Calculated properties

Compound	Symmetry	Functional	Remark	Result
monoclinic Ca₃O₁₂SrTi₄	Pm, no. 6	r²SCAN	-	total magnetic moment 0.00 μB per formula unit
triclinic Au₅Ir	P1̄, no. 2	r²SCAN	another spin order may be lower	magnetic moment per formula unit 0.60 μB
tetragonal Br₅Cs₃Mn	I4/mcm, no. 140	r2SCAN+U	the magnetic order is undecided	net magnetic moment 5.00 μB per formula unit
chalcopyrite magnesium silicon arsenide	I4̄2d, no. 122	r²SCAN	-	net magnetisation per formula unit 0.00 Bohr magnetons
monazite-type calcium sulfate	-	r2SCAN+rVV10	-	total spin moment per formula unit 0.00 μB
Tl2HgUCl6	P1	r2SCAN+U	-	magnetic moment 2.0 μB/formula unit
rhombohedral CoCu₂Ni₂	R3m, no. 160	PBE	another spin order may be lower	magnetic moment 2.26 μB per formula unit
monoclinic B₂Be₂HO₇Y	C2, no. 5	r2SCAN+rVV10	-	net magnetisation per formula unit 0.00 Bohr magnetons
tetragonal PbTe₄Y₅	I4/m, no. 87	r2SCAN+rVV10	-	magnetic moment 0.00 μB per formula unit
tetragonal BiGe₅La₈	I4̄, no. 82	r²SCAN	-	net magnetisation per formula unit 0.00 Bohr magnetons
cubic BiFeO₃ (bismuth ferrite)	P2₁3, no. 198	r2SCAN+U	-	net moment 0.00 μB/formula unit
rhombohedral Ge₂In₂S₃	R3̄m, no. 166	r2SCAN+rVV10	-	magnetic moment 0.00 μB/formula unit
orthorhombic Fe₁₀Ge₂Th	Immm, no. 71	r²SCAN	-	total magnetic moment 24.51 μB/formula unit
triclinic HK₂S₄SbZn	P1̄, no. 2	r²SCAN	-	total spin moment per formula unit 0.00 μB
VCl2I	Cmcm	rVV10	another spin order may be lower	net magnetic moment 2.0 μB/formula unit
cubic CoMnTiV	F4̄3m, no. 216	r²SCAN	-	net moment per formula unit 1.07 μB